First-principles data

According to DFT-r2SCAN, Hf₂Ta₄VW₆ in R3̄m has a unit cell volume (hexagonal axes) of 689.5 Å³ and a number of formula units Z of 3.